Simulation summary

Within MACE-MPA-0 (machine-learned potential), tetragonal Mn$_2$CoNi (space group P4/mmm, no. 123) is found to have a unit cell volume of 49.07 Å³ and a number of atoms in the cell of 4.

Within DFT (PBEsol), monoclinic MgCd$_4$ZnO$_6$ (space group Pm, no. 6) is found to have a unit cell volume (Z = 1) of 214.1 Å³ and a volume per atom of 17.84 Å³.

Within PET-MAD-S 1.6 (machine-learned potential), tetragonal InVO$_4$ (space group I4$_1$/a, no. 88) is found to have a unit cell volume (24 atoms) of 263.5 Å³ and a volume per atom of 10.98 Å³.

Within PET-OMat-S (machine-learned potential), monoclinic Fe$_5$Co$_6$Al (space group C2/m, no. 12) is found to have a unit cell volume (24 atoms) of 277.5 Å³.

tetragonal Al$_5$As$_4$Bi (space group I-4, no. 82) was studied in GFN1-xTB (tight binding), where its unit cell volume (20 atoms) equals 488.4 Å³.

Within r2SCAN meta-GGA, tetragonal PtGaGe (space group P4/nmm, no. 129) is found to have a unit cell volume of 106.9 Å³ and a number of formula units Z of 2.

monoclinic Ag$_3$Cr$_3$TiS$_8$ (space group Cm, no. 8) was studied in r2SCAN meta-GGA, where its unit cell volume (Z = 2) equals 574.5 Å³.

orthorhombic Cs$_2$CuNbSe$_4$ (space group Fddd, no. 70) was studied in SCAN, where its unit cell volume equals 2176 Å³ and its number of formula units Z equals 8.

PtSnS (space group P213) was studied in DFT (PBEsol), where its unit cell volume (12 atoms) equals 228.2 Å³ and its volume per atom equals 19.02 Å³.

Within r2SCAN meta-GGA, cubic MgHf$_3$CN$_3$ (space group Pm-3m, no. 221) is found to have a unit cell volume (Z = 1) of 92.32 Å³ and a volume per atom of 11.54 Å³.

tetragonal BaFe$_2$As$_2$ (space group I4/mmm, no. 139) was studied in r2SCAN meta-GGA, where its unit cell volume (Z = 2) equals 215.3 Å³.

tetragonal Sc$_4$SiGeS$_2$ (space group I-4m2, no. 119) was studied in rev-vdW-DF2, where its unit cell volume equals 304.3 Å³ and its number of atoms in the cell equals 16.

Sm(OH)2F (space group P21/m) was studied in r2SCAN meta-GGA, where its unit cell volume (12 atoms) equals 122.8 Å³ and its volume per atom equals 10.23 Å³.

Within r²SCAN+rVV10, tetragonal LiTlSnTe$_2$ (space group P4/nmm, no. 129) is found to have a unit cell volume of 306.2 Å³ and a number of formula units Z of 2.

triclinic C$_{15}$H$_{13}$N$_3$O$_5$ (space group P-1, no. 2) was studied in r²SCAN+rVV10, where its unit cell volume (Z = 2) equals 651.6 Å³ and its volume per atom equals 9.050 Å³.

Within r2SCAN meta-GGA, Ti2AlN (space group P63/mmc) is found to have a unit cell volume of 104.5 Å³, a number of formula units Z of 2 and a volume per atom of 13.06 Å³.

Within DFT (PBEsol), orthorhombic HfCrPt$_4$ (space group Pmmm, no. 47) (remark: not the ground state) is found to have a unit cell volume of 91.75 Å³, a number of atoms in the cell of 6 and a volume per atom of 15.29 Å³.

Within r²SCAN+U, hexagonal RaMnO$_3$ (space group P6$_3$/mmc, no. 194) is found to have a unit cell volume of 144.8 Å³ and a number of formula units Z of 2.

Within B3LYP, Heusler Rh$_2$MnSn is found to have a unit cell volume of 256.0 Å³ and a number of atoms in the cell of 16.

Within r²SCAN+rVV10, trigonal Bi$_3$TeCl$_7$ (space group P3m1, no. 156) is found to have a unit cell volume (Z = 1) of 357.6 Å³.

Ca2CrO4(IO3)2·H2O (space group P21/c) was studied in r2SCAN meta-GGA, where its unit cell volume equals 980.6 Å³ and its number of atoms in the cell equals 72.

orthorhombic Pd$_2$GaBi (space group Pmmn, no. 59) was studied in r2SCAN meta-GGA, where its unit cell volume (8 atoms) equals 154.2 Å³ and its volume per atom equals 19.28 Å³.

Within PET-OMat-S (machine-learned potential), NbN (space group I41md) is found to have a unit cell volume (8 atoms) of 89.00 Å³.

tetragonal KAgO (space group P4/nmm, no. 129) was studied in DFT-LDA, where its unit cell volume (Z = 2) equals 95.05 Å³.

cubic Hf$_3$N$_4$ (space group I-43d, no. 220) was studied in DFT (PBEsol), where its unit cell volume (28 atoms) equals 427.5 Å³ and its volume per atom equals 15.27 Å³.

CaPbCl4 (space group P4/mmm) was studied in DFT (PBEsol), where its unit cell volume (6 atoms) equals 155.7 Å³ and its volume per atom equals 25.94 Å³.

Within r2SCAN meta-GGA, RbK2Cu3As2 (space group R-3m) is found to have a unit cell volume (hexagonal axes) of 601.4 Å³ and a number of formula units Z of 3.

Within HSEsol, hexagonal PdIn (space group P6/mmm, no. 191) is found to have a unit cell volume (Z = 3) of 118.1 Å³ and a volume per atom of 19.69 Å³.

Within r²SCAN+U, Rb7Fe2F11 (space group I4/mmm) is found to have a unit cell volume (40 atoms) of 764.8 Å³.

orthorhombic CaMnF$_5$ (space group Immm, no. 71) was studied in r²SCAN+U, where its unit cell volume (14 atoms) equals 208.3 Å³.

Within r²SCAN+rVV10, kagome Fe$_3$Sn$_2$ (space group R-3m, no. 166) is found to have a unit cell volume (hexagonal axes) of 483.6 Å³ and a number of formula units Z of 6.

Within HSEsol, rhombohedral Au$_6$CuAgSn$_6$ (space group R3, no. 146) is found to have a unit cell volume (hexagonal axes) of 919.4 Å³ and a number of atoms in the cell of 42.